{"compound": "monoclinic Zr4HfMgN6", "space_group": "#12", "method": "r²SCAN", "magnetic moment [μB per formula unit]": 0.00}
{"compound": "MnGa3Nb12O35F", "space_group": "P1", "method": "r²SCAN", "remark": "the magnetic order is undecided", "magnetic moment [μB per formula unit]": 5.00}
{"compound": "trigonal Nb2Co4O9", "space_group": "#165", "method": "PBE+U", "magnetic moment [μB per formula unit]": 0.00}
{"compound": "monoclinic BiSr4O7", "space_group": "#4", "method": "r²SCAN", "magnetic moment [μB per formula unit]": 1.00}
{"compound": "KAg2FeV2O8", "space_group": "P-3", "method": "r²SCAN+U", "magnetic moment [μB per formula unit]": 0.00}
{"compound": "LiY2CCl2", "space_group": "P-3m1", "method": "r²SCAN", "magnetic moment [μB per formula unit]": 0.00}
{"compound": "tetragonal TlKCl4", "space_group": "#88", "method": "r²SCAN+rVV10", "magnetic moment [μB per formula unit]": 0.00}
{"compound": "GaGeF7", "space_group": "Pnna", "method": "r²SCAN+rVV10", "magnetic moment [μB per formula unit]": 0.00}
{"compound": "SrNi2Al9", "space_group": "P6/mmm", "method": "r²SCAN", "magnetic moment [μB per formula unit]": 0.00}
{"compound": "monoclinic WPu3Na4N8", "space_group": "#12", "method": "r²SCAN", "magnetic moment [μB per formula unit]": 10.00}
{"compound": "tetragonal Ruddlesden–Popper Ni3La4O10", "method": "r²SCAN+U", "magnetic moment [μB per formula unit]": 4.00}
{"compound": "hexagonal Ni3Sc3As2P", "space_group": "#189", "method": "PBE", "magnetic moment [μB per formula unit]": 0.00}
{"compound": "orthorhombic GaCa2Se", "space_group": "#63", "method": "r²SCAN", "magnetic moment [μB per formula unit]": 0.00}
{"compound": "monoclinic C18H8Mn2O6", "space_group": "#14", "method": "r²SCAN+rVV10", "magnetic moment [μB per formula unit]": 0.00}
{"compound": "trigonal V2NiK3O8", "space_group": "#164", "method": "r²SCAN", "remark": "another spin order may be lower", "magnetic moment [μB per formula unit]": 3.00}
{"compound": "orthorhombic CuPt2Zr", "space_group": "#59", "method": "r²SCAN", "magnetic moment [μB per formula unit]": 0.00}